Simulation summary

Task: estimate the DFT (PBE) result for Cs2SnI6 (space group Fm-3m).
Answer: volume of the conventional unit cell (Z = 4) 1749 Å³ and volume per atom 48.57 Å³

Q: What does hybrid DFT (HSE06) give for Cu2CoI4 (space group I-42m)?
A: The volume of the conventional unit cell (Z = 2) is 453.2 Å³.

Q: What does r2SCAN+D3(BJ) give for HfSe2 (space group R-3m)?
A: The volume of the conventional unit cell (hexagonal axes) is 231.3 Å³, the number of formula units Z is 3 and the volume per atom is 25.70 Å³.

Q: What does DFT (PBEsol) give for SrCuTeF (space group P4/nmm)?
A: The volume of the conventional unit cell is 160.4 Å³, the number of atoms in the cell is 8 and the volume per atom is 20.05 Å³.

Task: estimate the SCAN+rVV10 result for Sn3Ge (space group Fm-3m).
Answer: volume of the conventional unit cell 387.4 Å³ and number of formula units Z 4

Q: What does rev-vdW-DF2 give for Al2SnSi3O11 (space group P1)?
A: The volume of the conventional unit cell is 230.6 Å³ and the number of atoms in the cell is 17.

Task: estimate the DFT (PBE) result for TaVO5 (space group I4mm).
Answer: volume of the conventional unit cell 243.2 Å³ and number of atoms in the cell 14

Task: estimate the DFT (PBE) result for MgZn2-type HfAl2.
Answer: volume of the conventional unit cell 208.2 Å³, number of atoms in the cell 12 and volume per atom 17.35 Å³

Task: estimate the OFR2 result for ZrAuAl2 (space group P4/mmm).
Answer: volume of the conventional unit cell (Z = 1) 68.47 Å³

Task: estimate the DFT (r2SCAN) result for Zr3RhN (space group Cmcm).
Answer: volume of the conventional unit cell 337.0 Å³ and number of atoms in the cell 20

Task: estimate the DFT (r2SCAN) result for Ni2CuSn4 (space group R-3m).
Answer: volume of the conventional unit cell (hexagonal axes) 392.1 Å³, number of atoms in the cell 21 and volume per atom 18.67 Å³

Task: estimate the DFT (r2SCAN) result for Mo2Tc2C3 (space group P-6m2).
Answer: volume of the conventional unit cell (Z = 2) 150.6 Å³ and volume per atom 10.76 Å³

Q: What does MEAM (force field) give for FeCo3 (space group Pm-3m)?
A: The volume of the conventional unit cell (4 atoms) is 45.34 Å³.

Task: estimate the r2SCAN+rVV10 result for Pr4AgTe3 (space group Cmmm).
Answer: volume of the conventional unit cell 510.1 Å³ and number of formula units Z 2

Task: estimate the r2SCAN+U result for Ca2MnO3 (space group Immm).
Answer: volume of the conventional unit cell (Z = 2) 153.6 Å³

Task: estimate the DFT (PBE) result for CuCo3 (space group P4/mmm).
Answer: volume of the conventional unit cell (4 atoms) 45.05 Å³